Simulation summary

Task: estimate the r2SCAN+rVV10 result for NiPdTe (space group P4/nmm).
Answer: plasma energy along the a direction 5.60 eV, ωp (E ∥ b) 5.60 eV, plasma frequency for light polarized along c 4.19 eV and max. eigenvalue of the ωp tensor 5.60 eV